First-principles data

[r²SCAN+rVV10] SnY4Se2S in Imma: selenium 4p band centre (filled states only, Fermi level at zero) = -4.91 eV, n(S 3p) per atom summed over filled states = 4.7, sulfur 3p band centre (filled states only, Fermi level at zero) = -5.24 eV
[r²SCAN+rVV10] Bi2In3Mg2 in C2/m: bismuth 6p band centre (filled states only, Fermi level at zero) = -2.79 eV
[r2SCAN] ordered Hf0.75Zr0.25As in P3m1: arsenic 4p band centre (filled states only, Fermi level at zero) = -4.14 eV
[r2SCAN] Y6C3Te in P21/m: tellurium 5p band centre (filled states only, Fermi level at zero) = -4.08 eV
[r²SCAN+U] AcCu3Li4F12 in Im-3: copper 3d band centre (filled states only, Fermi level at zero) = -4.08 eV, n(Ac 6d) per atom summed over filled states = 0.9, actinium 6d band centre (filled states only, Fermi level at zero) = -6.52 eV, n(Ac 5f) per atom summed over filled states = 0.4, actinium 5f band centre (filled states only, Fermi level at zero) = -6.19 eV
[r²SCAN+rVV10] TlRb4Br6 in P4/mnc: bromine 4p band centre (filled states only, Fermi level at zero) = -2.20 eV
[r2SCAN] Cr2GeS4 in Fd-3m: sulfur 3p band centre (filled states only, Fermi level at zero) = -4.47 eV
[r2SCAN] PaCr2Li3Se6 in C2/m: selenium 4p band centre (filled states only, Fermi level at zero) = -3.61 eV
[r2SCAN] filled skutterudite Os4LaAs12: arsenic 4s band centre (filled states only, Fermi level at zero) = -10.71 eV, n(As 4p) per atom summed over filled states = 3.3, arsenic 4p band centre (filled states only, Fermi level at zero) = -3.23 eV
[r²SCAN+rVV10] Ag4Sn3Te8 in R-3m: tellurium 5s band centre (filled states only, Fermi level at zero) = -11.31 eV, n(Te 5p) per atom summed over filled states = 4.4, tellurium 5p band centre (filled states only, Fermi level at zero) = -2.72 eV
[r2SCAN] Y6As2PSe3 in C2/m: phosphorus 3p band centre (filled states only, Fermi level at zero) = -3.50 eV, n(Se 4p) per atom summed over filled states = 4.7, selenium 4p band centre (filled states only, Fermi level at zero) = -4.82 eV
[r²SCAN+rVV10] ordered La3AsTe0.5S1.5 in C2/m: sulfur 3p band centre (filled states only, Fermi level at zero) = -4.58 eV